Simulation summary

Calculations on PtSnTe4 (Imma, No. 74) with SCAN yield a unit cell volume of 753.1 Å³ and a number of atoms in the cell of 24.

Calculations on In2Ge2ScGaSe6 (C2) with PET-MAD-S 1.6 (machine-learned potential) yield a unit-cell volume of 581.8 Å³ and a number of formula units Z of 2.

Calculations on Mn3Te (Pmmn, No. 59) with r2SCAN yield a unit cell volume (8 atoms) of 167.4 Å³.

With PBEsol, we obtain for Zn3BeS4 (P3m1, No. 156) a volume of the conventional unit cell (8 atoms) of 143.9 Å³.

Calculations on MgSnO2 (P4mm, No. 99) with LDA yield a cell volume V of 67.48 Å³ and a number of atoms in the cell of 4.

Calculations on SrIn2As2 (P2/m) with r2SCAN+rVV10 yield a cell volume V (20 atoms) of 556.8 Å³.

Calculations on Li2MgGeS4 (I-42m, No. 121) with MACE-MPA-0 (machine-learned potential) yield a volume of the conventional unit cell of 337.4 Å³ and a number of atoms in the cell of 16.

With PBEsol, we obtain for Ni8CoFe3 (Cmmm, No. 65) a cell volume V of 254.1 Å³ and a number of atoms in the cell of 24.

With PET-MAD-S 1.6 (machine-learned potential), we obtain for AuIn5S8 (F-43m) a unit cell volume of 1277 Å³, a number of formula units Z of 4 and a volume per atom of 22.80 Å³.

Calculations on Au3Cs8Br4F (R-3m, No. 166) with r2SCAN+rVV10 yield a conventional cell volume (hexagonal axes, 48 atoms) of 2094 Å³.

Calculations on Mo3Ir (Pm-3n) with r2SCAN yield a unit-cell volume (8 atoms) of 122.6 Å³ and a volume per atom of 15.32 Å³.

Calculations on AlZr2AsTe2 (P-4m2, No. 115) with PBE yield a volume of the conventional unit cell of 137.6 Å³ and a number of formula units Z of 1.

Calculations on NiCuF4 (Cmmm, No. 65) with PBE yield a cell volume of 140.4 Å³ and a number of formula units Z of 2.

With HSE06+D3, we obtain for MgCaSbI (R-3m, No. 166) a conventional cell volume (hexagonal axes, 24 atoms) of 805.7 Å³.

Calculations on Cr3Ti2Hf2N7 (R3m, No. 160) with PBEsol yield a unit cell volume (hexagonal axes, 42 atoms) of 399.5 Å³.

With HISS+SOC, we obtain for CuAu6 (P4/mmm, No. 123) a cell volume V (7 atoms) of 126.0 Å³.